DFT results

Task: estimate the r2SCAN result for the (100) surface plane of yttrium carbodiimide (C2/m) (terminated by N over C, from the bulk band edges).
Answer: surface electron affinity χ 3.03 eV

Task: estimate the PBEsol result for MnV2 (I41/amd).
Answer: net magnetization 0.51 Bohr magnetons per atom

Task: estimate the HSE06 result for Vac_S in Ag2MgSSe3Si (Cm).
Answer: (+2/0) transition level above the valence band 0.49 eV, (+2/0) transition level below the conduction band 1.41 eV, (0/−1) acceptor level above the valence band 1.62 eV and (0/−1) acceptor level below the conduction band 0.28 eV

Task: estimate the PBEsol result for GaIn3P4 (Pmn21).
Answer: minimum optical phonon frequency ω_min at the Γ point (imaginary modes negative) 51.52 cm⁻¹